Calculated properties

Formula  Symmetry  Method  Remark  Result
Rb2LaBiTe2S2  P2/m  vdW-DF3-opt1  -  volume of the unit cell (Z = 1) 274.3 Å³; volume per atom 34.29 Å³
Au4ZrS4  I-42m  GGA-PBEsol  -  cell volume V 392.3 Å³; number of atoms in the cell 18
chalcopyrite CdSiAs2  No. 122  rMS-RPBEl  -  cell volume V (Z = 4) 390.1 Å³; volume per atom 24.38 Å³
Lu3AsSe3  No. 160  r²SCAN  -  unit-cell volume (hexagonal axes, Z = 3) 501.4 Å³
Al3Cu2Ce  No. 191  LDA  -  volume of the conventional unit cell (Z = 1) 97.06 Å³
Au2Cs3I  No. 71  PET-OMat-S (machine-learned potential)  -  conventional cell volume (Z = 2) 658.8 Å³; volume per atom 54.90 Å³
Na3Fr2Cl5  No. 12  PET-MAD-S 1.6 (machine-learned potential)  -  unit cell volume (20 atoms) 624.7 Å³; volume per atom 31.23 Å³
Bi2SnGa4Te  No. 121  r²SCAN+rVV10  -  cell volume V (16 atoms) 488.2 Å³
Nb2Co3Ir3  Fmmm  r²SCAN  -  unit-cell volume 429.9 Å³; number of formula units Z 4
Mg2CoPtCu4  I4/mmm  HSE  not the ground state  volume of the unit cell (16 atoms) 220.2 Å³
AlOsO4  P-1  r²SCAN  -  unit cell volume (Z = 2) 114.8 Å³; volume per atom 9.570 Å³
ScTi2N2  Immm  PET-MAD-S 1.6 (machine-learned potential)  -  volume of the conventional unit cell 121.7 Å³; number of atoms in the cell 10; volume per atom 12.17 Å³
Mn4VTi  No. 164  HSE  -  unit cell volume 140.2 Å³; number of formula units Z 2
BiGaCdTe  No. 160  PET-OMAD-S (machine-learned potential)  -  cell volume V (hexagonal axes) 394.4 Å³; number of atoms in the cell 12
Al2RhPt  No. 225  TM  -  cell volume V 219.3 Å³; number of atoms in the cell 16; volume per atom 13.70 Å³
LiY2AgTe4  P3m1  r²SCAN+rVV10  -  unit-cell volume 239.4 Å³; number of formula units Z 1